Simulation summary

At the r2SCAN+rVV10 level, K2CdZnAs2 (Ibam) shows an electron effective mass along c of 0.16 m_0, an electron effective mass me* along the a direction of 0.16 m_0 and an electron mass parallel to the b-axis of 3.0 m_0.
According to r2SCAN, Mg3ZnO4 (P-43m) has a magnesium phonon band centre of 363 cm^-1, a zinc phonon band centre of 185 cm^-1 and an oxygen phonon band centre of 452 cm^-1.
At the r2SCAN+rVV10 level, Ca2MgAg4Ga3 (P-4m2) shows an E_f of -0.28 eV per atom.
According to r2SCAN+U, YCd2NpO6 (R3) has a ΔE_hull of 74 meV atom⁻¹ and a calculated density of 7.51 g cm⁻³.
According to r2SCAN, HfGeSe (P4/nmm) has a hafnium phonon band centre of 122 cm^-1, a germanium phonon band centre of 183 cm^-1 and a selenium phonon band centre of 169 cm^-1.
According to PBEsol, B2 TiRu (-3% uniaxial strain along [111]) has a lowest ω_opt(Γ) (< 0 if imaginary) of 227.0 cm^-1.
According to r2SCAN, L21 Co2HfSi has an unscreened Drude plasma frequency ħω_p of 3.20 eV, a lowest-energy plasmon of 19.68 eV, a solar-weighted absorptance of an optically thick sample of 57 %, a visible light transmittance of a 10 nm film of 24 % and an interband ε2 averaged over 800–2500 nm of 7.9.
At the HSE06 + SOC level, holes in BaSr2S3 (P-3m1) shows a S (300 K, doping 1e+18 cm⁻³) of 542 μV/K, a S (300 K, doping 1e+19 cm⁻³) of 347 μV/K, a S (300 K, doping 1e+20 cm⁻³) of 171 μV/K and a S (300 K, doping 1e+21 cm⁻³) of 65 μV/K.